First-principles data

Q: What does r2SCAN give for Y2NiPt in Pmn21?
A: The formation energy is -0.87 eV per atom.

Task: estimate the r2SCAN+U+rVV10 result for Mn$_{3}$In$_{2}$Cl$_{8}$ in C2/m, #12.
Answer: formation energy -1.40 eV per atom

Task: estimate the r2SCAN result for HfTi$_{4}$N$_{6}$ in Cmcm, #63.
Answer: formation energy -1.83 eV per atom

Q: What does r2SCAN give for MgSnAsP in I2$_{1}$2$_{1}$2$_{1}$, #24?
A: The formation energy is -0.41 eV per atom.

Task: estimate the PBEsol result for HfRuGe in P-62m, #189.
Answer: formation energy -0.78 eV per atom

Q: What does PBEsol give for OsTlCl$_{6}$ in R-3m, #166?
A: The formation energy is -0.64 eV per atom.

Task: estimate the HSE06 result for AgGaSeTe in I2$_{1}$2$_{1}$2$_{1}$, #24.
Answer: formation energy -0.48 eV per atom

Q: What does r2SCAN give for MgHfNbC in P2/m, #10 (1/1 superlattice)?
A: The formation energy is -0.45 eV per atom.

Task: estimate the MACE-MPA-0 (machine-learned potential) result for NbMo$_{3}$ in P4/mmm, #123.
Answer: formation energy -0.08 eV per atom

Q: What does rSCAN give for V$_{4}$ZnGeC$_{2}$ in P-6m2, #187?
A: The formation energy is -0.50 eV per atom.

Task: estimate the HSE06 result for MgLa2Y in P4mm (remark: doubtful: it includes the strain energy of another functional's geometry).
Answer: formation energy -0.05 eV per atom

Task: estimate the rVV10 result for Tm$_{2}$ZnS$_{4}$ in Pnma, #62.
Answer: formation energy -1.77 eV per atom

Q: What does r2SCAN+rVV10 give for MnUSe4 in P2/m?
A: The formation energy is -1.02 eV per atom.

Q: What does r2SCAN give for La$_{3}$ScO$_{6}$ in R-3, #148?
A: The formation energy is -3.73 eV per atom.

Q: What does PBEsol give for CaLa$_{2}$Cu in R-3m, #166?
A: The formation energy is 0.10 eV per atom.

Task: estimate the r2SCAN+rVV10 result for Fr2LiGdAt6 in Fm-3m.
Answer: formation energy -1.40 eV per atom

Q: What does r2SCAN give for Y$_{6}$Ru$_{5}$Zn in Immm, #71?
A: The formation energy is -0.34 eV per atom.

Task: estimate the r2SCAN result for Cu$_{3}$P in I-43d, #220.
Answer: formation energy -0.08 eV per atom
Experiment gives Cu3P (P63cm) a formation enthalpy of -32 kcal/mol.

Task: estimate the r2SCAN+rVV10 result for La$_{2}$PtN$_{2}$ in I4/mmm, #139.
Answer: formation energy -1.48 eV per atom

Q: What does r2SCAN give for TiFeRuIr in F-43m, #216?
A: The formation energy is -0.55 eV per atom.

Q: What does PET-OMat-S (machine-learned potential) give for RhNi$_{3}$Ag$_{4}$ in R3m, #160?
A: The formation energy is 0.23 eV per atom.

Task: estimate the HSE06 result for Cu$_{3}$Sn$_{4}$ in C2/m, #12.
Answer: formation energy 0.03 eV per atom

Q: What does r2SCAN give for PbCrTeO$_{6}$ in C2, #5?
A: The formation energy is -1.53 eV per atom.

Task: estimate the PET-OMat-S (machine-learned potential) result for RePtS2Se2 in Pm (remark: doubtful: it includes the strain energy of another functional's geometry).
Answer: formation energy -0.18 eV per atom